Simulation summary

Task: estimate the DFT (r2SCAN) result for Pt7InSi2 (No. 139).
Answer: volume 15.7 Å³ per atom

Q: What does hybrid DFT (HSE06) give for TlCrGeS3 (No. 11)?
A: The calculated band gap is 0.67 eV.

Q: What does MACE-MPA-0 (machine-learned potential) give for Ta2Si3C5 (No. 156)?
A: The lowest optical phonon at the zone centre (negative if imaginary) is 54.33 cm⁻¹.

Q: What does DFT (r2SCAN) give for Ba4Ga6O12S (I-43m)?
A: The vibrational free energy (50 K) is 58 meV/atom, the vibrational free energy (100 K) is 55 meV/atom, the vibrational free energy (200 K) is 40 meV/atom, the vibrational free energy (298 K) is 18 meV/atom, the vibrational free energy (600 K) is -89 meV/atom and the vibrational free energy (1000 K) is -287 meV/atom.